Calculated properties

crystal  symmetry  system  method  surface formation energy [J m-2]
CaMnO3  Pnma  (121) surface  r2SCAN+U+rVV10  1.61